Simulation summary

With DFT (r2SCAN), we obtain for Li₃US₄ (P2/c) a magnetic moment of 0.00 μB/formula unit.
Calculations on Na2Y2V3O10 (I4/mmm) with DFT (r2SCAN) (remark: another spin order may be lower) yield a magnetic moment of 3.01 μB/formula unit.